Calculated properties

## H4Pb2CuO4Cl2 in P4mm
GW (G0W0 from r²SCAN) results
onset energy of strong light absorption (abs. coeff. 10/μm): 6.204 eV
optical reflectivity at a wavelength of 589 nm: 8.295 %
n(589 nm): 1.809
extinction coefficient k at 589 nm: 0.000
n(193 nm): 2.221
extinction coefficient k at 193 nm: 0.290
measured: refractive index 1.98 (diaboleite, single crystal)